[DFT-r2SCAN] CuPt6Sn(110) slab in Fm-3m, no. 225: surface energy = 1.71 J/m2
[DFT-r2SCAN] HfMgPt6(112) slab in P4/mmm, no. 123, top layer HfMgPt6, then HfMgPt6: outer atoms move out from slab middle (Mg) = 0.11 Å, outer atoms move out from slab middle (Hf) = -0.06 Å
[DFT-r2SCAN] SeTi4 in P2/c, no. 13: density = 4.85 g/cm³, energy above competing phases = 238 meV/atom, cohesive energy = 4.58 eV/atom, states at Fermi level = 0.77 per eV per atom
[r2SCAN with HSE06 band edges] a-HfSiO4 with a crystalline MoV metal gate (remark: a learned potential made the glass; doubtful): hole barrier = 4.586 eV
[DFT-HSE06] CaTi5O11 in Pnma, electrons: Seebeck coefficient at 300 K (doping 1e+18 per cm³) = -670 μV/K, Seebeck coefficient at 300 K (doping 1e+19 per cm³) = -472 μV/K, Seebeck coefficient at 300 K (doping 1e+20 per cm³) = -276 μV/K, Seebeck coefficient at 300 K (doping 1e+21 per cm³) = -102 μV/K
[r2SCAN+rVV10] BaNbO3(100) (Pm-3m) on digallium pentatelluride (121) (I4/m): shortest distance across = 3.41 Å, interface dipole = -2.18 eV
[DFT-HSE06] FePO4·H2O in C2/c, no. 15: theoretical least direct gap = 3.43 eV
[DFT-r2SCAN] AlIrPdZr in F-43m, no. 216: nearest neighbours (Ir–Al) = 2.76 Å, nearest neighbours (Zr–Ir) = 2.76 Å, nearest neighbours (Zr–Pd) = 2.76 Å